DFT results

compound & space group & functional & result \\
\hline
Pb2Se3S & Fmm2 & HISS & unit cell volume 624.5 Å³; number of formula units Z 4 \\
LaMg$_{4}$Pd$_{2}$ & P4$_{2}$/mnm, no. 136 & r2SCAN meta-GGA & cell volume 298.9 Å³; number of formula units Z 2 \\